K$_{2}$Li$_{2}$PtO$_{4}$ in No. 12, +1% uniaxial strain along [001]
functional: PBEsol
lowest optical phonon at the zone centre (negative if imaginary): 84.60 cm⁻¹

AuTeI in No. 14, on the r2SCAN+rVV10 structure
functional: B3LYP
remark: it relaxed far from the starting structure
calculated least direct gap: 1.84 eV
lab value: optical gap 0.9 eV (approximate value, spectral reflectance)

Sc$_{2}$Cu$_{2}$Ga$_{3}$ in No. 63
functional: r²SCAN
nearest neighbours (Ga–Ga): 2.40 Å
nearest neighbours (Cu–Ga): 2.41 Å
nearest neighbours (Sc–Ga): 2.85 Å

Ag$_{2}$CdSnSeS$_{3}$ in No. 8, cadmium-site iron (Fe$_{Cd}$)
functional: r2SCAN+rVV10, against HSE06's band edges
defect's donor level, below the conduction-band bottom: 0.78 eV
defect's deepest level, from the nearer band edge: 0.35 eV
peak of the defect's emission: 0.65 eV
defect's classical barrier to capture: 0.83 eV

aragonite (CaCO$_{3}$), (102) slab
functional: r²SCAN
surface energy: 0.56 J/m2
lab value: CaCO3 (R-3c): surface energy 0.23 J/m² (experimental)

Ca$_{2}$Mg$_{3}$Au$_{2}$Al in No. 8
functional: r²SCAN
elastic constant (C46): 3.9 GPa

CaCu$_{4}$As$_{3}$ (102) surface in No. 123
functional: r²SCAN
surface energy: 0.44 J/m2

C$_{10}$H$_{6}$Tl$_{2}$F$_{4}$N$_{4}$ in No. 12
functional: HSE06+D3
density: 3.253 g/cm³
mean distance to the nearest neighbour: 1.373 Å
lattice constant a: 10.50 Å
lattice constant b: 9.710 Å
lattice constant c: 6.683 Å
β of the conventional cell: 92.61 °